First-principles data

With r2SCAN linear response, Monte Carlo, we obtain for KV5S8 in Cm a Curie temperature from linear-response exchange parameters of 230 K.